Simulation summary

We ran DFT-PBEsol on As$_{3}$BGaIn [P3m1, #156] and found that its volume of the conventional unit cell is 128.4 Å³, its number of formula units Z is 1 and its volume per atom is 21.41 Å³.